Calculated properties

When hole transport in Ni4 Sb4 Ti2 Zr1 (space group I-42m, tetragonal) is calculated with r2SCAN with spin–orbit coupling (remark: The undoped crystal's own electrons and holes change the coefficient by 10 μV/K or more up to 10¹⁸ per cm³ at 600 K and up to 10¹⁹ at 900 K, and the second set's often at heavier doping and lower temperature too. Those values, of which some even have their sign reversed, hang on the gap, and on giving electrons and holes the same relaxation time. HSE06 gives these bands a gap of 0.92 eV), the S at carrier concentration 1e+18 cm⁻³ and T = 600 K is 687 uV/K, the S at carrier concentration 1e+19 cm⁻³ and T = 600 K is 585 uV/K, the S at carrier concentration 1e+20 cm⁻³ and T = 600 K is 388 uV/K and the S at carrier concentration 1e+21 cm⁻³ and T = 600 K is 195 uV/K.